KSrMnO4 [P212121] by r2SCAN+U => effective density of valence states at 300 K 1.6e+20 per cm³, distance to the next valence band of its spin 0.00 eV, distance to the valence top of the other spin 1.15 eV
Sc₃ZrNi₄ [R3̄m] by DFT (r2SCAN) => shear modulus 48.7 GPa, Young's modulus 129 GPa, Poisson ratio 0.33, density 6.05 g/cm³, hydrostatic bulk modulus 124 GPa, universal anisotropy index 0.02